Simulation summary

1. Ag2CaGdGe2 (P3m1): DFT (PBE) maximum on-site magnetic moment 6.97 Bohr magnetons, net magnetization 0.00 T, absolute value of the spin polarization at EF 0.0 %, energy by which FM order is favored over the best competing order -1 meV per magnetic atom